Computed values

1. PbMgCd2F8 (space group P2/m): r²SCAN occupation n_2p per F atom 5.8, VBM-referenced center of mass of the occupied F 2p partial DOS -2.89 eV
2. Sr2CaTl2As4 (space group C2/m): TASK DOS within ~0.2 eV of E_F 0.059 states/eV per atom
3. Tutton salt Rb₂Zn(SeO₄)₂·6H₂O: r²SCAN EFG tensor eigenvalue V_zz for Rb 1.87 ×10²¹ V/m², Rb-site field-gradient asymmetry parameter 0.73, size of the Rb NMR quadrupolar coupling C_Q 6.04 MHz, Rb NQR frequency ν_NQR (highest line) 3.28 MHz, EFG tensor eigenvalue V_zz for Zn -3.51 ×10²¹ V/m², Zn-site field-gradient asymmetry parameter 0.25
4. KCmTe2 (space group R-3m): r2SCAN+rVV10 conduction-band effective mass 0.59 m_e
5. Na₃TcN₃ (sodium technetium nitride) (space group P2₁/c): r²SCAN average volume per atom 15 Å^3/atom
6. LaZrNi₂Ge₂ (lanthanum zirconium nickel germanide) (space group P3̄m1): r²SCAN a 4.188 angstrom, unit-cell parameter c 7.260 angstrom
7. Cd2GeP4 (space group Pnma), (001) surface, ending in 2 P over 2 Cd, from the bulk band edges: HSE06 surface ionization energy 5.1 eV
8. LaPt4Ge12 (space group Im-3): r²SCAN average volume per atom 19 Å^3/atom
9. ordered Sr₀.₅Ca₂.₅Zn₂ (space group P4/mmm): r²SCAN shear modulus G 18.2 GPa, E 44.8 GPa, Poisson ratio 0.23, D_calc 3.16 g/cc, hydrostatic bulk modulus 28.0 GPa, universal anisotropic index 0.11
10. chalcopyrite AgAlSe2 (space group I-42d), interstitial Se: r2SCAN with HSE06 band edges (remark: further charges may be stable) number of unpaired electrons (q = +1) 1, number of unpaired electrons (q = 0) 0.00, number of unpaired electrons (q = -2) 0.00
11. Pd₂Te (palladium telluride) (space group P6₃/mmc): r²SCAN a 3.954 angstrom, unit-cell parameter c 8.654 angstrom, D_calc 9.651 g/cc, average nearest-neighbor distance 2.696 angstrom, average distance from Te to its 6 nearest neighbors 2.696 angstrom
12. Sr₃CoTi₂O₉ (strontium cobalt titanium oxide) (space group P3̄m1): r2SCAN+U mass-specific isochoric heat capacity at 298 K 0.531 J/(g K)